Simulation summary

1. C14H20N2O2S [P-1]: r²SCAN+rVV10 cell volume V (78 atoms) 708.2 Å³
2. Mg2Cd3S5 [R-3m]: HSE06 volume of the unit cell (hexagonal axes) 576.2 Å³, number of atoms in the cell 30
3. WRh4Ir2Pt2 [C2/m]: r2SCAN volume of the conventional unit cell 258.8 Å³, number of formula units Z 2
4. SrBiFeSnO6 [R3]: r2SCAN (remark: not the ground state) conventional cell volume (hexagonal axes) 387.6 Å³, number of atoms in the cell 30